Crystal & Space group & System & Functional & Remark & Result \\
\hline
Y2Cu2Al3 & C2/m & - & r2SCAN & - & unscreened free-carrier plasma energy ħω_p 3.68 eV; minimum Drude plasma frequency over polarization directions 2.94 eV; lowest plasmon frequency 13.97 eV; Q_LSP (−ε′/ε″) at 633 nm 0.17; solar absorptance of an opaque sample 40 %; luminous transmittance T_lum for a 10 nm thin film 25 % \\
KNaTl2Cl8 & I-4 & - & r²SCAN+rVV10 & - & Bader volume averaged over K sites 19.6 Å^3; Bader volume averaged over Na sites 10.1 Å^3; Bader volume averaged over Tl sites 20.1 Å^3; Bader volume averaged over Cl sites 32.2 Å^3 \\
C12H4Cl4S4 & P21/c & at 4 GPa & rVV10 & doubtful & effective mass of electrons 7.06 m0 \\
Ag2MgSnSe4 & I-42m & - & r²SCAN + spin-orbit coupling & The undoped crystal's own electrons and holes change the coefficient by 10 μV/K or more up to 10¹⁸ per cm³ at 600 K and up to 10¹⁹ at 900 K, and the second set's often at heavier doping and lower temperature too. Those values, of which some even have their sign reversed, hang on the gap, and on giving electrons and holes the same relaxation time. r2SCAN usually makes a gap too narrow. HSE06 gives these bands a gap of 0.97 eV & undoped electrical conductivity over relaxation time along the a axis at room temperature 0.00030 ×10¹⁸ per Ω m s; undoped electrical conductivity over relaxation time along the a axis at 600 K 0.063 ×10¹⁸ per Ω m s; undoped electrical conductivity over relaxation time along the a axis at 900 K 0.48 ×10¹⁸ per Ω m s; σcc/τ at zero doping and T = 300 K 0.00022 ×10¹⁸ per Ω m s; σcc/τ at zero doping and T = 600 K 0.048 ×10¹⁸ per Ω m s; σcc/τ at zero doping and T = 900 K 0.37 ×10¹⁸ per Ω m s \\
SeS2 & P1 & - & r²SCAN + spin-orbit coupling & - & σ/τ at zero doping and T = 900 K 0.00019 ×10¹⁸ per Ω m s \\
Ba2Se & P-3m1 & - & r²SCAN+rVV10 & - & lightness (L*) 40; color coordinate a* 3; CIELAB b* (+ yellow, − blue) -8; metric chroma C*ab 9 \\
SrMg2O3 & Immm & electrons as charge carriers & HSE06 + spin-orbit coupling & - & thermopower at 600 K for a doping level of 1e+18 cm⁻³ -468 μV/K; thermopower at 600 K for a doping level of 1e+19 cm⁻³ -274 μV/K; thermopower at 600 K for a doping level of 1e+20 cm⁻³ -108 μV/K \\
TiTaRe2 & Fm-3m & (221) surface plane & r2SCAN & - & surface energy σ 3.52 J m-2 \\
TaVP2O10 & P4mm & external pressure of 2 GPa & r2SCAN & - & strong-absorption edge at α = 10 × 10⁴ cm⁻¹ 2.462 eV; R at 589 nm 18.43 %; refractive index at a wavelength of 589 nm 2.499; extinction coefficient at 589 nm 0.106; refractive index at a wavelength of 193 nm 1.901; extinction coefficient at 193 nm 1.169 \\
LaMo3(BO3)4 & R32 & T = 600 K & r²SCAN+U & - & frequency at which the normalised accumulated lattice thermal conductivity for 100 nm crystallites reaches 50% 89 1/cm; frequency at which the normalised accumulated lattice thermal conductivity for 100 nm crystallites reaches 90% 232 1/cm \\
Ba2SrPt & Pnna & - & r2SCAN & - & magnitude of e²qQ/h at the Sr site 44.1 MHz; highest-frequency Sr NQR line 7.32 MHz \\
alpha-gallium nitride & - & cadmium–hydrogen complex (Cd_Ga–H_i) & HSE06 & - & defect magnetic moment μ in the q = 0 state 0 μB \\
Rb4SrU3S12 & Im-3m & - & r²SCAN+rVV10 & - & mean atomic volume 28.6 Å³/atom \\
Y4Co2In3Ga & Cm & - & PBEsol & - & average distance d_avg from Ga to the 3 nearest atoms 2.749 Å; average distance d_avg from In to the 3 nearest atoms 2.754 Å \\
RaSbO2Br & Cmcm & - & r2SCAN & - & magnitude of e²qQ/h at the Br site 18.3 MHz; highest-frequency Br NQR line 10.1 MHz \\
La3Rh8Pt & R-3m & - & r2SCAN & - & La 5d PDOS at EF (states/eV/La atom) 0.32; La 4f PDOS at EF (states/eV/La atom) 0.052; Rh 4d PDOS at EF (states/eV/Rh atom) 0.96; Pt 5d PDOS at EF (states/eV/Pt atom) 0.46 \\